Calculated properties

Bi₂PS₂ [C2/m]
functional: LAK
volume of the unit cell (Z = 4): 550.4 Å³
volume per atom: 27.52 Å³

A15 trichromium silicide
functional: PBEsol
volume of the unit cell (8 atoms): 89.04 Å³

InAl₂P₂As [Cm]
functional: LDA
volume of the unit cell (Z = 2): 266.6 Å³

La₄N₂Se₃ [C2/c]
functional: PBE
volume of the unit cell (Z = 4): 923.8 Å³
volume per atom: 25.66 Å³

SrSi2 [P63/mmc]
functional: r2SCAN
volume of the unit cell: 276.4 Å³
number of atoms in the cell: 12

SnSi₂GeO₈ [P1̄]
functional: rigid-ion Morse (force field)
volume of the unit cell (12 atoms): 113.5 Å³
volume per atom: 9.454 Å³

Mn3Pb [P63/mmc]
functional: HSE06
volume of the unit cell: 158.0 Å³
number of formula units Z: 2
volume per atom: 19.75 Å³

YMn2GeSi [I4mm]
functional: r2SCAN
volume of the unit cell (Z = 2): 174.0 Å³

Au₂CdGeTe₄ [I4̄]
functional: GAM
volume of the unit cell (16 atoms): 554.3 Å³

BaSbO₂Cl [Cmcm]
functional: MACE-MPA-0 (machine-learned potential)
volume of the unit cell (Z = 4): 439.0 Å³

PbFe₄PoO₉ [Pmc2₁]
functional: r2SCAN
volume of the unit cell (Z = 2): 409.8 Å³
volume per atom: 13.66 Å³

SrBi₂O₆ [P3̄1m]
functional: BLYP
volume of the unit cell: 156.9 Å³
number of formula units Z: 1

ZnGeTeO₆ [P312]
functional: HSE06
volume of the unit cell: 97.47 Å³
number of atoms in the cell: 9
volume per atom: 10.83 Å³

HfZrTiN₃ [Imm2]
functional: r2SCAN
volume of the unit cell (Z = 2): 133.7 Å³

BaSr₂Sc₄O₉ [R3̄m]
functional: PBEsol
volume of the unit cell (hexagonal axes): 661.5 Å³
number of atoms in the cell: 48

YScN₂ [R3̄m]
functional: r2SCAN
volume of the unit cell (hexagonal axes): 156.0 Å³
number of atoms in the cell: 12

Rb₂NiP₂ [Cmcm]
functional: r²SCAN+rVV10
volume of the unit cell: 535.6 Å³
number of formula units Z: 4

KNbO3 [Pm-3m]
functional: r²SCAN+rVV10
volume of the unit cell: 63.38 Å³
number of atoms in the cell: 5
volume per atom: 12.68 Å³

CsScO₂ [P6₃/mmc]
functional: HSE06
volume of the unit cell: 128.2 Å³
number of formula units Z: 2

blue gold (AuIn₂)
functional: r2SCAN
volume of the unit cell (12 atoms): 284.3 Å³
volume per atom: 23.69 Å³

NaLuPdO₃ [C2/m]
functional: r2SCAN
volume of the unit cell: 306.7 Å³
number of formula units Z: 4

K₂H₄CoTe₂O₁₀ [P1̄]
functional: PBEsol
remark: doubtful
volume of the unit cell (Z = 1): 247.8 Å³

Cd₅TeS₄ [I4̄m2]
functional: r²SCAN+rVV10
volume of the unit cell: 535.0 Å³
number of atoms in the cell: 20
volume per atom: 26.75 Å³

Ba4Rh2AgAuN2 [I4/mmm]
functional: PET-OMat-S (machine-learned potential)
volume of the unit cell (Z = 2): 517.9 Å³

ScZr₄C₄O [R3m]
functional: r2SCAN
volume of the unit cell (hexagonal axes): 385.2 Å³
number of atoms in the cell: 30
volume per atom: 12.84 Å³

L-SbOF [Pnma]
functional: r²SCAN+D4
volume of the unit cell: 196.6 Å³
number of atoms in the cell: 12

metaarsenous acid (HAsO₂) [Pc]
functional: r²SCAN+D4
volume of the unit cell (Z = 2): 103.0 Å³

TaPd₂ [I4/mmm]
functional: optPBE-vdW
volume of the unit cell: 97.53 Å³
number of atoms in the cell: 6

BaSnTeO₆ [P312]
functional: r2SCAN
volume of the unit cell: 143.3 Å³
number of formula units Z: 1

YbAuIn [P-62m]
functional: PET-OMat-S (machine-learned potential)
volume of the unit cell (9 atoms): 201.8 Å³

Zn₄SSe₃ [Cm]
functional: r2SCAN
volume of the unit cell (16 atoms): 350.5 Å³

Rb₂LiVSe₄ [Fddd]
functional: PBE
volume of the unit cell (64 atoms): 2079 Å³
volume per atom: 32.48 Å³